Simulation summary

r2SCAN+rVV10 gives barium yttrium selenide (BaYSe₂) in R3m, No. 160 an unscreened intraband plasma energy of 3.37 eV, a lowest bare plasma energy over all polarisations of 2.48 eV, a lowest plasmon frequency of 1.79 eV, an interband absorption edge of 0.47 eV, a width of the transparency window above the plasmon of 0.00 eV and a fraction of incident sunlight absorbed by an opaque specimen of 65 %.
DFT (r2SCAN) gives Co₂Ni₃ intermetallic in R3̄m, No. 166 an unscreened intraband plasma energy of 7.25 eV, a lowest bare plasma energy over all polarisations of 6.22 eV, a lowest plasmon frequency of 11.71 eV, a −ε1/ε2 at 633 nm of 0.53, a fraction of incident sunlight absorbed by an opaque specimen of 27 % and a luminous transmittance of a 10 nm thick film of 19 %.
DFT (r2SCAN) gives TiNbNiAu in P4mm an unscreened intraband plasma energy of 4.34 eV, a lowest bare plasma energy over all polarisations of 3.48 eV, a lowest plasmon frequency of 13.02 eV, a fraction of incident sunlight absorbed by an opaque specimen of 42 %, a luminous transmittance of a 10 nm thick film of 15 % and an energy width ΔE of the hyperbolic window of 0.00 eV.
DFT (r2SCAN) predicts that antiperovskite CCo₃Mg has an unscreened intraband plasma energy of 2.31 eV, a lowest plasmon frequency of 16.88 eV, a −ε1/ε2 at 633 nm of 0.11, a fraction of incident sunlight absorbed by an opaque specimen of 44 %, a luminous transmittance of a 10 nm thick film of 26 % and a mean interband ε″ (800–2500 nm) of 36.
DFT (r2SCAN) gives Bi2Nb3S6 in P63/mcm an unscreened intraband plasma energy of 2.47 eV, a lowest bare plasma energy over all polarisations of 2.25 eV, a lowest plasmon frequency of 4.08 eV, a width of the transparency window above the plasmon of 0.00 eV, a fraction of incident sunlight absorbed by an opaque specimen of 62 % and a luminous transmittance of a 10 nm thick film of 40 %.
DFT (r2SCAN) predicts that AsN₂SiTi₄ in P6̄m2, No. 187 has an unscreened intraband plasma energy of 4.04 eV, a lowest bare plasma energy over all polarisations of 2.91 eV, a lowest plasmon frequency of 16.53 eV, a fraction of incident sunlight absorbed by an opaque specimen of 40 %, a luminous transmittance of a 10 nm thick film of 20 % and an energy width ΔE of the hyperbolic window of 0.00 eV.
DFT (r2SCAN) gives ScIrPtGa intermetallic in Pmmm, No. 47 an unscreened intraband plasma energy of 5.67 eV, a lowest bare plasma energy over all polarisations of 4.25 eV, a lowest plasmon frequency of 14.55 eV, a fraction of incident sunlight absorbed by an opaque specimen of 43 %, a luminous transmittance of a 10 nm thick film of 27 % and an energy width ΔE of the hyperbolic window of 0.00 eV.
DFT (r2SCAN) predicts that Fe₅Co₃ intermetallic in Cmmm, No. 65 has an unscreened intraband plasma energy of 6.12 eV, a lowest plasmon frequency of 6.96 eV, a −ε1/ε2 at 633 nm of 0.04, a fraction of incident sunlight absorbed by an opaque specimen of 38 %, a luminous transmittance of a 10 nm thick film of 24 % and an energy width ΔE of the hyperbolic window of 0.00 eV.